Computed values

[r²SCAN, quasi-harmonic to first order, at constant pressure, with the electrons' part, if any] Be19B2C9 (space group P63mc): constant-pressure heat capacity C_p at room temperature computed with the r2SCAN functional = 396 J/(mol K)
[r²SCAN, quasi-harmonic to first order, at constant pressure, with the electrons' part, if any] spinel Mg2GeO4: constant-pressure heat capacity C_p at room temperature computed with the r2SCAN functional = 124.6 J/(mol K)
[r²SCAN, quasi-harmonic to first order, at constant pressure, with the electrons' part, if any] Ba2Hf7O16 (barium hafnium oxide) (space group R-3, #148): constant-pressure heat capacity C_p at room temperature computed with the r2SCAN functional = 497 J/(mol K)
[r²SCAN, quasi-harmonic to first order, at constant pressure, with the electrons' part, if any] Cd2MnTe3 (space group P3m1): constant-pressure heat capacity C_p at room temperature computed with the r2SCAN functional = 145.8 J/(mol K)
[r²SCAN, quasi-harmonic to first order, at constant pressure, with the electrons' part, if any] Fe5Ga3Ge2 (iron gallium germanide) (space group Cmcm, #63): constant-pressure heat capacity C_p at room temperature computed with the r2SCAN functional = 242 J/(mol K)
[r²SCAN+rVV10, quasi-harmonic to first order, at constant pressure, with the electrons' part, if any] K2NaInSb2 (potassium sodium indium antimonide) (space group Cmce, #64): constant-pressure heat capacity C_p at room temperature computed with the r2SCAN functional = 149.4 J/(mol K)
[r²SCAN, quasi-harmonic to first order, at constant pressure, with the electrons' part, if any] CdAl4As4S (space group R3m): constant-pressure heat capacity C_p at room temperature computed with the r2SCAN functional = 223 J/(mol K)
[r²SCAN+rVV10, quasi-harmonic to first order, at constant pressure, with the electrons' part, if any] K3Na3Bi2 (space group P4/nmm): constant-pressure heat capacity C_p at room temperature computed with the r2SCAN functional = 205.6 J/(mol K)